Calculated properties

At the r2SCAN level, LaMg3Ga2 [C2/m] shows a principal EFG component V_zz at the La site of 4.70 ×10²¹ V/m², a η of the EFG at La of 0.03, a La quadrupolar coupling magnitude of 23.4 MHz and a highest-frequency La NQR line of 5.01 MHz.
According to r2SCAN+rVV10, TlGa4I5 [Immm] has a principal EFG component V_zz at the Tl site of -6.59 ×10²¹ V/m² and a η of the EFG at Tl of 0.51.
According to r2SCAN, Ba2Pd6GeBi [C2/m] has a principal EFG component V_zz at the Ba site of 3.88 ×10²¹ V/m², a η of the EFG at Ba of 0.61, a Ba quadrupolar coupling magnitude of 22.1 MHz, a highest-frequency Ba NQR line of 11.7 MHz, a principal EFG component V_zz at the Ge site of -11.7 ×10²¹ V/m² and a η of the EFG at Ge of 0.41.
At the r2SCAN level, Co₃Ge₄Y₂Zn [P-4m2, No. 115] shows a principal EFG component V_zz at the Y site of 3.13 ×10²¹ V/m², a η of the EFG at Y of 0.39, a principal EFG component V_zz at the Zn site of 0.33 ×10²¹ V/m², a η of the EFG at Zn of 0.00, a Zn quadrupolar coupling magnitude of 0.961 MHz and a highest-frequency Zn NQR line of 0.288 MHz.
At the r2SCAN level, Au₃CaSb [P2₁/c, No. 14] shows a principal EFG component V_zz at the Ca site of -0.70 ×10²¹ V/m², a η of the EFG at Ca of 0.77, a Ca quadrupolar coupling magnitude of 0.694 MHz, a highest-frequency Ca NQR line of 0.139 MHz, a principal EFG component V_zz at the Sb site of -11.2 ×10²¹ V/m² and a η of the EFG at Sb of 0.96.
At the r2SCAN+rVV10 level, AsTe₂Ti₂ [R-3m, No. 166] shows a principal EFG component V_zz at the Ti site of -1.48 ×10²¹ V/m², a η of the EFG at Ti of 0.00, a Ti quadrupolar coupling magnitude of 8.86 MHz, a highest-frequency Ti NQR line of 1.90 MHz, a principal EFG component V_zz at the As site of -0.48 ×10²¹ V/m² and a η of the EFG at As of 0.00.
At the r2SCAN+rVV10 level, H₄I₄InN [I4₁/a, No. 88] shows a principal EFG component V_zz at the I site of 57.3 ×10²¹ V/m², a η of the EFG at I of 0.15, an I quadrupolar coupling magnitude of 954 MHz and a highest-frequency I NQR line of 285 MHz.
At the r2SCAN level, La₅Pt₂Si₂ [Cmce, No. 64] shows a principal EFG component V_zz at the Si site of 3.07 ×10²¹ V/m² and a η of the EFG at Si of 0.30.
At the r2SCAN level, Ca₃Pt₃Si [C2/m, No. 12] shows a principal EFG component V_zz at the Si site of 2.20 ×10²¹ V/m² and a η of the EFG at Si of 0.10.
According to r2SCAN, As₄Cr [C2/c, No. 15] has a principal EFG component V_zz at the Cr site of 1.49 ×10²¹ V/m², a η of the EFG at Cr of 0.25, a Cr quadrupolar coupling magnitude of 5.41 MHz and a highest-frequency Cr NQR line of 2.73 MHz.
At the r2SCAN+rVV10 level, SnBiSb2 [R-3m] shows a principal EFG component V_zz at the Sn site of 0.51 ×10²¹ V/m², a η of the EFG at Sn of 0.00, a principal EFG component V_zz at the Bi site of 0.49 ×10²¹ V/m², a η of the EFG at Bi of 0.00, a Bi quadrupolar coupling magnitude of 5.05 MHz and a highest-frequency Bi NQR line of 0.842 MHz.
At the r2SCAN level, AuLaPt₄ [F-43m, No. 216] shows a principal EFG component V_zz at the La site of 0.00 ×10²¹ V/m².